DFT results

Q: What does r2SCAN meta-GGA give for CsCl-type MgRh (space group Pm-3m)?
A: The total magnetic moment per formula unit is 0.00 μB.

Q: What does r2SCAN meta-GGA give for scandium indium aluminum oxide (Sc15In32AlO72) (space group P3, trigonal)?
A: The total magnetic moment per formula unit is 0.00 μB.

Task: estimate the r2SCAN meta-GGA result for orthorhombic Sm2TiO5 (remark: 4f moments left out).
Answer: total magnetic moment per formula unit 0.00 μB

Q: What does HSE06 hybrid DFT give for cesium rhenium oxide (Cs3ReO5) (space group P3_121, trigonal)?
A: The total magnetic moment per formula unit is 0.00 μB.

Q: What does r2SCAN meta-GGA give for Li2CdGeS4 (space group I-4)?
A: The total magnetic moment per formula unit is 0.00 μB.

Q: What does DFT (PBEsol) give for Nb6Mo2CoNi3Cu4 (space group Fmm2, orthorhombic)?
A: The total magnetic moment per formula unit is 0.49 μB.

Task: estimate the r2SCAN meta-GGA result for LaV3O9 (space group C2221).
Answer: total magnetic moment per formula unit 0.00 μB

Q: What does AM05 give for TiMnIr8 intermetallic (space group P4/m, tetragonal) (remark: another spin order may be lower)?
A: The total magnetic moment per formula unit is 3.02 μB.

Task: estimate the r2SCAN meta-GGA result for magnesium copper silver antimonide (Mg2CuAgSb2) (space group I-4c2, tetragonal).
Answer: total magnetic moment per formula unit 0.00 μB

Q: What does WC give for manganese orthosilicate (space group Fd-3m, cubic) (remark: not the ground state)?
A: The total magnetic moment per formula unit is 9.66 μB.

Q: What does HISS give for TiRhCoTl intermetallic (space group I-4m2, tetragonal)?
A: The total magnetic moment per formula unit is 0.00 μB.

Task: estimate the r2SCAN+rVV10 result for TiPdAs (space group P-62m).
Answer: total magnetic moment per formula unit 0.00 μB

Task: estimate the r2SCAN+U result for FeGe3O8 (space group P2/m, monoclinic).
Answer: total magnetic moment per formula unit 0.00 μB

Q: What does DFT (PBE) give for CoCu intermetallic (space group Cmmm, orthorhombic) (remark: another spin order may be lower)?
A: The total magnetic moment per formula unit is 1.64 μB.

Task: estimate the HSE06+D3 result for rocksalt tin selenide (space group Fm-3m, cubic).
Answer: total magnetic moment per formula unit 0.00 μB

Task: estimate the r2SCAN+rVV10 result for radium strontium bromide (Ra2SrBr6) (space group Immm, orthorhombic).
Answer: total magnetic moment per formula unit 0.00 μB